DFT results

Crystal, Symmetry, Case, Functional, Remark, Result
LiAgBi2S4, P2/m, -, HSE, -, calculated minimum direct band gap 1.94 eV; calculated band gap including spin-orbit coupling 0.68 eV; calculated minimum direct band gap with spin-orbit coupling 1.41 eV
CsNiPdF5, Imma, -, r2SCAN+U, -, mean Cs on-site force constant 37 N/m; mean Ni on-site force constant 223 N/m; mean Pd on-site force constant 385 N/m; mean F on-site force constant 124 N/m
Hf5Co4Pd, P4/mmm, -, r²SCAN, "metallic, and in good metals electrons carry most of the heat", bulk/shear modulus ratio 2.24; longitudinal elastic wave velocity (v_l) 4.39 km s⁻¹; transverse sound velocity 2.32 km s⁻¹; average elastic wave velocity v_m 2.60 km s⁻¹; Debye characteristic temperature 305 K; minimum phonon thermal conductivity 0.78 W/m·K
P63mc AlN(10-10) on Pca21 HfO2(100), -, -, r2SCAN+rVV10 with HSE06 band edges, -, valence band offset ΔE_v (positive if lower in HfO2) 1.80 eV; conduction band offset ΔE_c (positive if lower in HfO2) 1.41 eV
Ag(XeF2)2(PF6), I4/mcm, holes, r2SCAN + spin-orbit coupling, -, thermopower at 600 K for a doping level of 1e+18 cm⁻³ 679 μV K⁻¹; thermopower at 600 K for a doping level of 1e+19 cm⁻³ 481 μV K⁻¹; thermopower at 600 K for a doping level of 1e+20 cm⁻³ 283 μV K⁻¹; thermopower at 600 K for a doping level of 1e+21 cm⁻³ 95 μV K⁻¹
FrCr(SeO4)2, R-3, -, r2SCAN+U shifted to the HSE06 gap, -, refractive index in the long-wavelength limit 1.73; ε_∞ 2.99; refractive index at a wavelength of 589 nm 1.75; long-wavelength refractive-index anisotropy 0.016; optical birefringence at 589 nm 0.018; Abbe number V_d 43
Ca2Co3Au, R-3m, "biaxial ε_∥ = -1%, (10-10) plane", CHGNet 0.3.0 (machine-learned potential), -, minimum optical phonon frequency ω_min at the Γ point (imaginary modes negative) -76.87 cm⁻¹
SrMnFeAs2, I-4m2, -, r²SCAN, -, bulk/shear modulus ratio 2.07; longitudinal elastic wave velocity (v_l) 4.09 km s⁻¹; transverse sound velocity 2.21 km s⁻¹; average elastic wave velocity v_m 2.47 km s⁻¹; Debye characteristic temperature 268 K; minimum phonon thermal conductivity 0.63 W/m·K